compound; space group; theory; mean free path above which phonons carry half of the heat at 300 K (Boltzmann transport, r²SCAN) [nm]; r2SCAN BTE 4ph share of heat-carrying phonon scattering at T = 300 K [%]
GdBiTe3; R3m; r2SCAN+rVV10; 38.0; 6.5